{"formula": "CuSn6Sb2", "sg": "P-62m", "xc": "SG4", "cell volume [Å³]": 224.7, "number of formula units Z": 1, "volume per atom [Å³]": 24.96}
{"formula": "TaPtSi", "sg": "Pnma", "xc": "PET-OMAD-S (machine-learned potential)", "cell volume (12 atoms) [Å³]": 178.9}